| compound | symmetry | case | theory | energy gap Eg from HSE06 with a mixing parameter of 10% [eV] |
|---|---|---|---|---|
| RbCrCl3 | I4/mcm | share: 10 | HSE06 with 10% exact exchange | 0.09 |